DFT results

[DFT (r2SCAN)] Y4RhAu3 (P4/mmm): volume = 22.3 A^3/atom
[an optimally tuned hybrid] Li2O (Fm-3m, no. 225): theoretical band gap Eg = 8.42 eV; vs experimental value: band gap 8.0 eV (single crystal)
[hybrid DFT (HSE06)] Y3ReO7 (C222_1, no. 20): magnitude of the largest Re magnetic moment within atomic spheres = 0.88 μB
[DFT (r2SCAN)] Cd3SiO5(001) (P4/nmm, no. 129), terminated by a half-occupied layer of Cd, with O beneath: tensile surface stress τ averaged over in-plane directions = -1.5 N/m
[r2SCAN+rVV10] K3AsSe3 (P2_13, no. 198): shear elastic modulus = 8.9 GPa, Young's modulus = 22.7 GPa, ν = 0.27, volumetric mass density = 3.19 g cm⁻³, bulk modulus of elasticity = 16.8 GPa, universal anisotropy index A^U = 0.00
[hybrid DFT (HSE06)] orthorhombic La(CO3)(OH) (P2_12_12_1, no. 19): theoretical band gap Eg = 7.32 eV
[r2SCAN+U] TlAg2CoF8 (P2/m): theoretical direct band gap = 0.90 eV, theoretical SOC-corrected band gap = 0.84 eV
[r2SCAN+rVV10] film of SrTl(100) on rhombohedral GeTe(11-20): d_min (film–substrate) = 2.65 angstrom, dipole potential step across the interface = -1.96 eV
[DFT (r2SCAN)] Ca3MgAl6O13 (R3m): ΔEf = -3.23 eV/atom
[DFT (r2SCAN)] Ba(ClO4)2·3H2O(10-12) (P6_3/m, no. 176), terminated by O (out of OH2), with OH (out of ClO3H), ClO2 (out of ClO3H), O, 2 O, 2 H (out of OH2) and Cl beneath: outward relaxation of surface O atoms relative to the slab center = -1.10 angstrom
[DFT (r2SCAN)] YRhIrGe2 (P4/nmm, no. 129): Re εr at 633 nm wavelength = -0.69, ε2 at 633 nm = 15
[DFT (r2SCAN)] CoPt3O6 (Cmmm, no. 65), 4 GPa (remark: not the ground state): volume = 10.9 A^3/atom
[r2SCAN+SOC] C4H10CaN2O10 (C2/c, no. 15), n-type conduction (remark: The electrons are so heavy that they may hop rather than move in bands, which the calculation assumes): Seebeck coefficient at 300 K and a carrier concentration of 1e+18 cm⁻³ = -704 μV K⁻¹, Seebeck coefficient at 300 K and a carrier concentration of 1e+19 cm⁻³ = -506 μV K⁻¹, Seebeck coefficient at 300 K and a carrier concentration of 1e+20 cm⁻³ = -307 μV K⁻¹
[r2SCAN+rVV10] Sc5SbTe5 (C2/m): D(EF) with spin-orbit interaction = 0.41 per eV per atom
[r2SCAN with HSE06 band edges] orthorhombic ZnTa2O6, Li_{Zn}, at the allowed chemical potentials that minimize its formation energy (remark: further charges may be stable): formation energy for EF in the middle of the band gap = 0.32 eV
[DFT (r2SCAN)] EuSbBS4 (Pnma, no. 62): hull distance = 4 meV atom⁻¹, energy of cohesion = 4.26 eV/atom, volumetric mass density = 4.21 g cm⁻³, formation energy with SOC = -1.005 eV/atom
[hybrid DFT (HSE06)] Dy3InC (Pm-3m, no. 221), free holes: highest power factor normalised by the relaxation time at 300 K = 9.5 ×10¹⁰ W/(m K² s), highest power factor normalised by the relaxation time at 600 K = 27 ×10¹⁰ W/(m K² s), highest power factor normalised by the relaxation time at 900 K = 39 ×10¹⁰ W/(m K² s)
[DFT (r2SCAN)] crystalline HfMoN2 on amorphous Al2O3 with 2 O/nm² between them (remark: a learned potential made the glass; this method failed its lab check): effective work function = 4.437 eV
[r2SCAN with HSE06 band edges] TiPdGe on AlN(000-1) (remark: this method failed its lab check): n-SBH = 1.41 eV, p-SBH = 4.20 eV
[r2SCAN+rVV10] Sn5Te6 (R-3m, no. 166): D(EF) with spin-orbit interaction = 0.41 per eV per atom
[r2SCAN+U] V4Si4O13 (P-1, no. 2): magnetic moment = 0.00 μB/atom
[the study of a defect in HSE06 (with r2SCAN's lattice and size correction)] Cd2ZnTe2Se (Cmc21), Bi on Cd's site: HSE06 donor ionization energy = 0.05 eV, HSE06 ionization energy of the deepest defect level, measured from the nearer band edge = 0.05 eV
[r2SCAN+rVV10] Sb(0001) bonded to B-type pentoxide-structured Ta2O5(111) (remark: this method failed a lab check: a work of adhesion's change between two substrates): W_sep = 0.32 J/m2, min(W_sep, 2γ_metal) = 0.32 J/m2, Young–Dupré contact angle = 86 degrees
[DFT (r2SCAN)] Am2O2Cl (P-3m1, no. 164): unscreened intraband plasma energy = 1.06 eV, smallest principal value of unscreened ħω_p = 0.89 eV, fraction of incident sunlight absorbed by an opaque specimen = 84 %, daylight transmittance of a 10 nm film = 82 %, absorptive part ε2 of the interband dielectric function averaged from 800 to 2500 nm = 3.0
[DFT (r2SCAN)] Au8In3Sn (Cm, no. 8): shear elastic modulus = 11.8 GPa, Young's modulus = 33.8 GPa, ν = 0.43, volumetric mass density = 13.1 g cm⁻³, bulk modulus of elasticity = 79.8 GPa, universal anisotropy index A^U = 3.4
[DFT (r2SCAN)] NiRhPt2 (Cmmm, no. 65): nickel electric field gradient (Vzz) = -4.21 ×10²¹ V/m², EFG asymmetry parameter η at the Ni site = 0.70, abs(CQ) for Ni = 16.5 MHz, highest ν_NQR(Ni) = 8.89 MHz, rhodium electric field gradient (Vzz) = 1.74 ×10²¹ V/m²
[hybrid DFT (HSE06)] Sb2Ga2PAs3 (F-43m, no. 216): theoretical band gap Eg = 0.00 eV
[DFT (r2SCAN)] Zr5Al3 (I4/mcm, no. 140): product of resistivity and electron mean free path along the least favourable axis = 40.5 ×10⁻¹⁶ Ω m², spin polarization P of the electric current = 14 %
[PET-MAD-S 1.6 (machine-learned potential)] SrGeF (R-3m, no. 166): isotropic shear modulus μ (Hill approximation) = 36.53 GPa, VRH-averaged elastic modulus E = 91.15 GPa, c11 = 110.1 GPa, c12 = 37.27 GPa, c13 = 35.60 GPa, c33 = 104.4 GPa
[DFT (r2SCAN)] Ti5Ru4Zn (P4/mmm): absorptive part ε2 of the interband dielectric function averaged from 800 to 2500 nm = 29
[DFT (r2SCAN)] Nb2FeCo9 (P4/mmm, no. 123): magnetic moment = 1.03 μB/atom
[r2SCAN+rVV10 with HSE06 band edges] P63/mmc Co(10-10) on R-3c InF3(10-14), fit 2 (remark: this method failed a lab check: a barrier's change between two metals on one substrate): n-SBH = 1.66 eV, p-SBH = 4.78 eV